First-principles data

formula, space group, method, result
CsKH6PbO6, R3, SCAN, "unit cell volume (hexagonal axes, Z = 3) 538.9 Å³; volume per atom 11.98 Å³"
SrCuGe2Si, I4mm, N12, unit cell volume 184.0 Å³; number of atoms in the cell 10
As2S3, P31m, vdW-DF-cx, cell volume V 127.5 Å³; number of formula units Z 1; volume per atom 25.50 Å³
NaCu2, P6/mmm, PBEsol, unit-cell volume (Z = 1) 44.28 Å³
W2V2CN3, Cmmm, r2SCAN, volume of the conventional unit cell (Z = 2) 153.8 Å³
Na8SrZnW2N8, P1, HSE06, cell volume V (20 atoms) 309.0 Å³
Au2Ga2TeSe3, C2, PBEsol, unit cell volume (16 atoms) 401.8 Å³
Co7Sn, Fm-3m, r2SCAN, volume of the conventional unit cell (32 atoms) 386.5 Å³; volume per atom 12.08 Å³
Ba2Cd2Au4ZnCu, C222, r2SCAN+SOC, unit cell volume 477.6 Å³; number of atoms in the cell 20
BaICl, P4/nmm, r2SCAN+rVV10, cell volume 210.4 Å³; number of formula units Z 2
Y2NiPt, Amm2, r2SCAN, unit cell volume (Z = 2) 169.8 Å³
NbCrMo4, P2/m, PBEsol, cell volume 89.99 Å³; number of formula units Z 1